First-principles data

DFT-PBEsol predicts that WC-type molybdenum monocarbide (remark: without LO-TO splitting) has a highest-frequency Γ mode without LO–TO splitting of 613 1/cm.
DFT-r2SCAN predicts that AgCuVO4 (space group Pnma) (remark: without LO-TO splitting) has a highest-frequency Γ mode without LO–TO splitting of 874 1/cm.
r²SCAN+U predicts that NiSr4O6 (space group R-3c) (remark: without LO-TO splitting) has a highest-frequency Γ mode without LO–TO splitting of 520 1/cm.
DFT-PBEsol predicts that Cs2KRbAu2P2 (space group Pm) (at 2 GPa) (remark: without LO-TO splitting) has a highest-frequency Γ mode without LO–TO splitting of 326 1/cm.
DFT-PBEsol predicts that CaYSe2 (space group P4/mmm) (remark: without LO-TO splitting) has a highest-frequency Γ mode without LO–TO splitting of 233 1/cm.
DFT-PBEsol gives barium aluminum tantalate (space group P4/mmm) (remark: without LO-TO splitting) a highest-frequency Γ mode without LO–TO splitting of 704 1/cm.
DFT-r2SCAN gives HfZnO3 (space group R-3) (remark: without LO-TO splitting) a highest-frequency Γ mode without LO–TO splitting of 670 1/cm.
DFT-PBEsol gives CoCu7 (space group Fm-3m) (remark: not the ground state; without LO-TO splitting) a highest-frequency Γ mode without LO–TO splitting of 275 1/cm.